1. hexagonal InGaO$_3$ in P6$_3$/mmc, no. 194, +1.6% uniaxial deformation along [0001]: GGA-PBEsol mean transverse strain -0.467 %
2. LiC12 in P6/mmm, -1.2% uniaxial strain along [1-100]: PBE+D3(BJ) mean transverse strain 0.053 %
3. tetragonal GaAl$_2$P$_3$ in I$\bar{4}$m2, no. 119, +0.8% uniaxial deformation along [001]: GGA-PBEsol mean transverse strain -0.262 %
4. tetragonal zirconium oxide, +3% uniaxial deformation along [110]: GGA-PBEsol mean transverse strain -0.532 %